Buckingham (force field) predicts that TiO2-II (Pbcn) has a cell volume V (12 atoms) of 120.1 Å³ and a volume per atom of 10.01 Å³.

PET-OMat-S (machine-learned potential) predicts that Ga2ZnAs2 (Cmmm) has a cell volume V of 197.8 Å³ and a number of formula units Z of 2.

PBEsol predicts that AlGa3Sb4 (P-43m) has a cell volume V (8 atoms) of 229.9 Å³.

PBEsol gives HgRh2O4 (Fd-3m) a cell volume V (56 atoms) of 688.9 Å³ and a volume per atom of 12.30 Å³.

PBEsol gives Rb2SrCaAsP (Pm) a cell volume V (12 atoms) of 422.1 Å³ and a volume per atom of 35.18 Å³.

r2SCAN+rVV10 gives Zr3N2S2Cl2 (P-3m1) a cell volume V of 174.2 Å³ and a number of formula units Z of 1.

PBEsol gives Mn2BaSb2 (I4/mmm) a cell volume V of 253.1 Å³, a number of atoms in the cell of 10 and a volume per atom of 25.31 Å³.

HSE06 gives Ti2Cu3LiO6 (C2/m) a cell volume V (24 atoms) of 267.8 Å³.

vdW-DF2 predicts that H2InBr5 (P1) has a cell volume V (Z = 1) of 251.5 Å³ and a volume per atom of 31.43 Å³.

vdW-DF2 gives Na2CaSbH (P4/mmm) a cell volume V of 113.1 Å³ and a number of atoms in the cell of 5.

MACE-MPA-0 (machine-learned potential) gives L21 SnPd2Mn a cell volume V (Z = 4) of 264.4 Å³.

HSE06 gives In2GeS (I-42d) a cell volume V of 445.6 Å³, a number of formula units Z of 4 and a volume per atom of 27.85 Å³.

SevenNet-0 (machine-learned potential) gives ScInO3 (C2/m) a cell volume V of 261.3 Å³ and a number of atoms in the cell of 20.

r2SCAN predicts that Ag4TeSe5 (I4/m) has a cell volume V of 437.1 Å³ and a number of formula units Z of 2.

r2SCAN, at 300 K with vibrations gives diaspore (AlO2H) (Pnma) a cell volume V of 118.9 Å³ and a number of formula units Z of 4.

r2SCAN+rVV10 predicts that SnAg2Se3 (Cc) has a cell volume V of 2559 Å³ and a number of formula units Z of 16.

PET-OMat-S (machine-learned potential) gives Ni5PdCoMn (P4/mmm) a cell volume V (8 atoms) of 94.02 Å³.

PET-OMAD-S (machine-learned potential) predicts that AgInSnSe4 (Imma) has a cell volume V (28 atoms) of 714.4 Å³.

r2SCAN gives Zn4SrLi2 (I4/mmm) a cell volume V (Z = 2) of 259.8 Å³.

r2SCAN gives CuNa3I4 (Pmn21) a cell volume V (Z = 2) of 631.7 Å³ and a volume per atom of 39.48 Å³.

PBE predicts that PtK2C2 (P-3m1) has a cell volume V of 121.7 Å³ and a number of atoms in the cell of 5.

LDA predicts that Sn2AuCo (P-3m1) has a cell volume V (4 atoms) of 74.06 Å³ and a volume per atom of 18.52 Å³.

HSE06 predicts that Ga2Y3Mg (P4/mmm) has a cell volume V (Z = 1) of 144.9 Å³.

WC gives Hf2NiCu (Amm2) a cell volume V of 127.9 Å³, a number of atoms in the cell of 8 and a volume per atom of 15.98 Å³.

PBE predicts that Ga2AsSb (P3m1) has a cell volume V of 107.5 Å³, a number of formula units Z of 1 and a volume per atom of 26.86 Å³.

PBE+D3(BJ) predicts that MoNbS2Se2 (P3m1) has a cell volume V of 114.7 Å³ and a number of atoms in the cell of 6.

vdW-DF3-opt1 predicts that Co4WTa5 (P4/mmm) has a cell volume V (10 atoms) of 143.9 Å³.

r2SCAN gives BaLaRe2N6 (P4/mmm) a cell volume V of 125.3 Å³ and a number of formula units Z of 1.

r2SCAN predicts that alpha-Co2SiO4 has a cell volume V (28 atoms) of 292.6 Å³.

PBEsol gives TiZr2GeO8 (Cmmm) a cell volume V of 271.5 Å³ and a number of formula units Z of 2.

PBEsol predicts that CdSiN2 (I-42d) has a cell volume V of 188.2 Å³ and a number of atoms in the cell of 16.

CHGNet 0.3.0 (machine-learned potential) gives AuPt (R-3m) a cell volume V (hexagonal axes) of 101.3 Å³ and a number of formula units Z of 3.